Simulation summary

cadmium aluminate [#63]
functional: SevenNet-0 (machine-learned potential)
cell volume V: 274.2 Å³
number of formula units Z: 4